{"formula": "iron silicide (Fe2Si)", "sg": "P-3m1", "case": "isolated Co impurity", "xc": "DFT-r2SCAN", "remark": "it replaces Fe", "ΔH_sol at saturation [eV]": 0.10, "solute misfit volume [Å³ per solute atom]": 0.4, "impurity magnetic moment [μ_B]": 0.9}
{"formula": "oP10-CrB4", "case": "isolated Si impurity", "xc": "DFT-r2SCAN", "remark": "it replaces B", "ΔH_sol at saturation [eV]": 1.59, "solute misfit volume [Å³ per solute atom]": 7.6}